PBE+D3(BJ) gives VPtTe4 (P2/m) a cell volume (Z = 1) of 148.2 Å³.
optB86b-vdW predicts that AgCaBr3 (P-3m1) has a unit cell volume of 302.2 Å³ and a number of atoms in the cell of 10.
PBE predicts that rock-salt HfN has a unit cell volume (Z = 4) of 93.73 Å³.
MACE-MPA-0 (machine-learned potential) predicts that Mo has a unit cell volume (2 atoms) of 31.29 Å³ and a volume per atom of 15.65 Å³.
HSE06 predicts that Hf2ZrRuN4 (P4mm) has a unit cell volume (8 atoms) of 90.13 Å³.
r2SCAN predicts that Ti3Ni2Al (Fd-3m) has a volume of the unit cell of 1369 Å³, a number of atoms in the cell of 96 and a volume per atom of 14.26 Å³.
PBEsol gives Zn3Hg5CdMg3S12 (P31m) a cell volume V of 553.3 Å³, a number of formula units Z of 1 and a volume per atom of 23.05 Å³.
PET-OMat-S (machine-learned potential) gives In2Ga2P3As (R3m) a conventional cell volume (hexagonal axes) of 584.5 Å³ and a number of atoms in the cell of 24.
PET-OMat-S (machine-learned potential) gives AuAgSr2P2 (P-6m2) a unit-cell volume (Z = 1) of 142.0 Å³.
r2SCAN predicts that CuAg2FrTeS (Cm) has a volume of the conventional unit cell of 418.5 Å³, a number of formula units Z of 2 and a volume per atom of 34.88 Å³.
r2SCAN gives AuLaLi2 (Pmmn) a unit cell volume (Z = 2) of 182.3 Å³.
r2SCAN gives Sc2AgCsS4 (R3m) a unit cell volume (hexagonal axes, Z = 3) of 560.9 Å³.